Calculated properties

Formula & Space group & Method & Remark & Formation energy [eV/atom] & observed \\
\hline
ordered HgS0.25Se0.75 & R-3m, No. 166 & r²SCAN & - & -0.1 & - \\
FeInLa3 & Pm-3m, No. 221 & HSE06 & doubtful: it includes the strain energy of another functional's geometry & 0.1 & - \\
β-As2Te3 & - & r2SCAN+rVV10 & - & 0.0 & As2Te3 (C2/m): formation enthalpy = -9 kcal/mol, or -0.0781 eV/atom (298 K) \\
LiSr2BiO & P4/mmm & SCAN & - & -1.7 & - \\
GePdZr4 & P4/mcc, No. 124 & r²SCAN & - & -0.6 & - \\
Al2GeO & I-42d, No. 122 & GGA-PBEsol & - & -0.9 & - \\
B7HfHgSc3 & P-3, No. 147 & r²SCAN & - & -0.9 & - \\
SrPdPt2O6 & Cmmm & GGA-PBEsol & - & -1.1 & - \\